{"compound": "MgV2O4", "space_group": "P1", "method": "HSE", "calculated band gap [eV]": 2.2}
{"compound": "Cr2AlGe3", "space_group": "C2", "method": "r²SCAN", "volume [Å³ per atom]": 15}
{"compound": "Y3Rh3Si2", "space_group": "Pnma", "method": "r²SCAN", "states at the Fermi level per eV per atom of its element (Y 4d)": 0.60, "states at the Fermi level per eV per atom of its element (Rh 4d)": 0.31, "states at the Fermi level per eV per atom of its element (Si 3p)": 0.32}
{"compound": "magnesium metagermanate ilmenite", "system": "n-type carriers", "method": "r2SCAN with spin–orbit coupling", "highest power factor over relaxation time (300 K) [×10¹⁰ W/(m K² s)]": 2.5, "highest power factor over relaxation time (600 K) [×10¹⁰ W/(m K² s)]": 6.9, "highest power factor over relaxation time (900 K) [×10¹⁰ W/(m K² s)]": 12}
{"compound": "CuCdO2", "space_group": "I41/amd", "method": "r2SCAN+U", "density [g/cm³]": 7.37}
{"compound": "Fe2Co2Al", "space_group": "R-3m", "method": "r²SCAN", "states at the Fermi level per eV per atom of its element (Fe 3d)": 0.35, "states at the Fermi level per eV per atom of its element (Co 3d)": 0.41, "states at the Fermi level per eV per atom of its element (Al 3p)": 0.23}
{"compound": "Y5Sn3Ge", "space_group": "P63/mcm", "method": "r²SCAN", "reflectance (450 nm) [%]": 45, "reflectance (550 nm) [%]": 49, "reflectance (633 nm) [%]": 51, "reflectance (650 nm) [%]": 50}
{"compound": "Y10NiZn3", "space_group": "P63/mmc", "method": "r²SCAN", "net moment [μB per atom]": 0.0}
{"compound": "SrSnTeO6(11-20)", "space_group": "P312", "system": "d_slab = 8.0 Å", "method": "HSE", "mean distance to the nearest neighbour [Å]": 1.944, "distance between the film's outermost nuclei [Å]": 7.334, "shortest distance between two atoms [Å]": 1.797}
{"compound": "CdNiF4", "space_group": "Cmmm", "method": "r2SCAN+U", "hole mass (along a) [m_e]": 1.6, "hole mass (along c) [m_e]": 1.9, "hole mass (along b) [m_e]": 2.7}
{"compound": "Zr3RuO", "space_group": "Cmcm", "method": "r²SCAN", "elastic constant (C11) [GPa]": 294, "elastic constant (C12) [GPa]": 119, "elastic constant (C13) [GPa]": 98.3, "elastic constant (C22) [GPa]": 243, "elastic constant (C23) [GPa]": 128, "elastic constant (C33) [GPa]": 277}
{"compound": "Na4GaBr5", "space_group": "I4/m", "method": "r²SCAN", "lowest optical phonon at the zone centre (negative if imaginary) [cm⁻¹]": 29.53}
{"compound": "HfTaNbC3", "space_group": "P3m1", "system": "B substitutional on C (site 5 of 6), sublattice concentration 1/24", "method": "r²SCAN", "lattice constant a [Å]": 3.170, "lattice constant c [Å]": 16.01, "change in volume per atom [%]": 0.438}
{"compound": "TaNbW2Co12", "space_group": "Fmm2", "method": "HSE", "net moment [μB per atom]": 0.8}
{"compound": "Fe4Co(105)", "space_group": "I4/mmm", "method": "r²SCAN", "surface energy [J/m²]": 2.7}
{"compound": "PrMgSn", "space_group": "Pnma", "method": "r²SCAN", "states at the Fermi level [per eV per atom]": 0.45}
{"compound": "In2GeS", "space_group": "I-42d", "method": "HSE", "calculated band gap [eV]": 0.6}
{"compound": "Ti2CrRu", "space_group": "P4/mmm", "method": "r²SCAN", "mean Bader charge (Ti) [e]": 1.22, "mean Bader charge (Cr) [e]": -0.53, "mean Bader charge (Ru) [e]": -1.91}
{"compound": "Ag3BiO3", "space_group": "I41", "system": "Bi on Ag's site, site 8b at 0.03 0.59 0.12, in equilibrium with the phases into which the crystal would decompose", "method": "r2SCAN with HSE06 band edges", "remark": "further charges may be stable", "formation energy with Fermi level in mid gap [eV]": 2.46}
{"compound": "C17H14ClN3O4", "space_group": "C2/c", "method": "r2SCAN+rVV10 shifted to the HSE06 gap", "refractive index at long wavelengths": 1.84, "electronic permittivity": 3.39, "refractive index at 589 nm": 1.91, "birefringence at long wavelengths": 0.492, "birefringence at 589 nm": 0.585, "Abbe number": 15}
{"compound": "Ba2Pt3CuSi4", "space_group": "P-4m2", "method": "r²SCAN", "nearest neighbours (Pt–Si) [Å]": 2.49, "nearest neighbours (Cu–Si) [Å]": 2.50, "nearest neighbours (Ba–Si) [Å]": 3.35}
{"compound": "Sr2H3I", "space_group": "P-3m1", "system": "T = 300 K", "method": "r²SCAN", "lattice thermal conductivity (a) [W/(m K)]": 2.0, "lattice thermal conductivity (b) [W/(m K)]": 2.0, "lattice thermal conductivity (c) [W/(m K)]": 2.0}
{"compound": "LaGaO3(001) deposited on La2Si2O7(011)", "method": "r2SCAN+rVV10 with HSE06 band edges", "valence offset (film less substrate) [eV]": 0.11, "conduction offset (film less substrate) [eV]": -1.33}
{"compound": "Pd2Au5Al", "space_group": "Pbam", "method": "r²SCAN", "plasma frequency [eV]": 5.19, "rms Fermi velocity [×10⁵ m/s]": 8.10, "resistivity times mean free path [×10⁻¹⁶ Ω m²]": 16.0, "lowest plasma frequency [eV]": 4.70, "highest plasma frequency [eV]": 5.77, "resistivity times mean free path along best axis [×10⁻¹⁶ Ω m²]": 13.2}
{"compound": "Y3Te2S2(001)", "space_group": "C2/m", "system": "d_slab = 21.5 Å", "method": "HSE", "calculated band gap [eV]": 0.0}
{"compound": "CaBi2O4", "space_group": "C2/m", "method": "r2SCAN+rVV10", "volume [Å³ per atom]": 17}
{"compound": "Bi2LaGaO6", "space_group": "R3", "system": "using the Bi2LaAlO6 cell parameters", "method": "HSE", "calculated band gap [eV]": 4.1}
{"compound": "InWO4", "space_group": "Cmmm", "method": "r2SCAN+U", "density [g/cm³]": 8.29}
{"compound": "Ca2AlO3F", "space_group": "P4/nmm", "method": "r2SCAN shifted to the HSE06 gap", "refractive index at long wavelengths": 1.72, "electronic permittivity": 2.96, "refractive index at 589 nm": 1.74, "birefringence at long wavelengths": 0.027, "birefringence at 589 nm": 0.027, "Abbe number": 58}
{"compound": "Fe2TeO6", "space_group": "P42/mnm", "system": "wavelength: 193", "method": "HSE06 with independent particles, at long wavelengths", "long-wave refractive index by independent particles on HSE06's bands": 2.10, "long-wave birefringence by independent particles on HSE06's bands": 0.117}
{"compound": "BaZn2Sn2", "space_group": "I4/mmm", "method": "r²SCAN", "interband ε2 (3 eV)": 16, "interband ε2 (5 eV)": 5.2}
{"compound": "ZnAl4As4Se", "space_group": "R3m", "method": "PET-OMat-S (machine-learned potential)", "lowest optical phonon at the zone centre (negative if imaginary) [cm⁻¹]": 46.46}